Simulation summary

crystal, symmetry, theory, result
Ba8In3Ga2, Cmmm, r2SCAN, energy above hull 91 meV/atom; cohesive energy 2.61 eV/atom; states at Fermi level 0.79 per eV per atom; unenhanced Sommerfeld coefficient 24.2 mJ/(mol K²); density 4.52 g/cm³
La2Rh3PtIn2, P3m1, r2SCAN, energy above hull 79 meV/atom; cohesive energy 5.08 eV/atom; states at Fermi level 0.53 per eV per atom; unenhanced Sommerfeld coefficient 10.00 mJ/(mol K²); density 9.90 g/cm³; formation energy with spin-orbit coupling -0.738 eV/atom
Y2Pd4Zn3, "Cmce, No. 64", r2SCAN, energy above hull 10 meV/atom; cohesive energy 3.99 eV/atom; states at Fermi level 0.38 per eV per atom; unenhanced Sommerfeld coefficient 8.19 mJ/(mol K²); density 8.41 g/cm³
Hf3MoZn2, "Cmmm, No. 65", r2SCAN, energy above hull 5 meV/atom; cohesive energy 4.83 eV/atom; states at Fermi level 0.76 per eV per atom; unenhanced Sommerfeld coefficient 10.74 mJ/(mol K²); density 11.69 g/cm³; formation energy with spin-orbit coupling -0.223 eV/atom
Hf3B3C, "Cmcm, No. 63", r2SCAN, energy above hull 38 meV/atom; cohesive energy 7.45 eV/atom; states at Fermi level 0.25 per eV per atom; unenhanced Sommerfeld coefficient 4.06 mJ/(mol K²); density 11.9 g/cm³; formation energy with spin-orbit coupling -0.983 eV/atom
Ti6IrGa5, Immm, r2SCAN, energy above hull 15 meV/atom; cohesive energy 4.71 eV/atom; states at Fermi level 0.65 per eV per atom; unenhanced Sommerfeld coefficient 18.5 mJ/(mol K²); density 7.49 g/cm³; formation energy with spin-orbit coupling -0.591 eV/atom
ThNbC2, "Pnma, No. 62", r2SCAN, energy above hull 0.0 meV/atom; cohesive energy 7.45 eV/atom; states at Fermi level 0.32 per eV per atom; unenhanced Sommerfeld coefficient 3.00 mJ/(mol K²); density 9.61 g/cm³; formation energy with spin-orbit coupling -0.552 eV/atom
Nb2MoCu, "P4/mmm, No. 123", r2SCAN, energy above hull 88 meV/atom; cohesive energy 5.59 eV/atom; states at Fermi level 0.90 per eV per atom; unenhanced Sommerfeld coefficient 8.48 mJ/(mol K²); density 9.03 g/cm³
Y4NiIr2, "R-3m, No. 166", r2SCAN, energy above hull 12 meV/atom; cohesive energy 5.76 eV/atom; states at Fermi level 0.48 per eV per atom; unenhanced Sommerfeld coefficient 7.91 mJ/(mol K²); density 8.52 g/cm³; formation energy with spin-orbit coupling -0.698 eV/atom
NiRuIn2, "P4/mmm, No. 123", r2SCAN, energy above hull 104 meV/atom; cohesive energy 4.02 eV/atom; states at Fermi level 0.44 per eV per atom; unenhanced Sommerfeld coefficient 4.12 mJ/(mol K²); density 10.2 g/cm³
La4Ag2N, "P2_1/m, No. 11", r2SCAN, energy above hull 71 meV/atom; cohesive energy 4.30 eV/atom; states at Fermi level 0.75 per eV per atom; unenhanced Sommerfeld coefficient 12.46 mJ/(mol K²); density 6.15 g/cm³
Ca2LaCu2Zn2Si4, Immm, r2SCAN, energy above hull 57 meV/atom; cohesive energy 3.92 eV/atom; states at Fermi level 0.31 per eV per atom; unenhanced Sommerfeld coefficient 8.0 mJ/(mol K²); density 4.61 g/cm³
BaCa2MgCu, "P4/mmm, No. 123", r2SCAN, energy above hull 93 meV/atom; cohesive energy 2.35 eV/atom; states at Fermi level 0.72 per eV per atom; unenhanced Sommerfeld coefficient 8.50 mJ/(mol K²); density 2.95 g/cm³
Sc3PdPt2Ga3, "P-62m, No. 189", r2SCAN, energy above hull 0.0 meV/atom; cohesive energy 5.09 eV/atom; states at Fermi level 0.58 per eV per atom; unenhanced Sommerfeld coefficient 12.42 mJ/(mol K²); density 9.04 g/cm³; formation energy with spin-orbit coupling -1.076 eV/atom
Rh2Au3Zn4, "P-3m1, No. 164", r2SCAN, energy above hull 59 meV/atom; cohesive energy 3.31 eV/atom; states at Fermi level 0.23 per eV per atom; unenhanced Sommerfeld coefficient 4.95 mJ/(mol K²); density 13.25 g/cm³; formation energy with spin-orbit coupling -0.312 eV/atom
WPd14Cu, "P4/mmm, No. 123", r2SCAN, energy above hull 17 meV/atom; cohesive energy 4.39 eV/atom; states at Fermi level 0.84 per eV per atom; unenhanced Sommerfeld coefficient 31.5 mJ/(mol K²); density 12.24 g/cm³; formation energy with spin-orbit coupling -0.057 eV/atom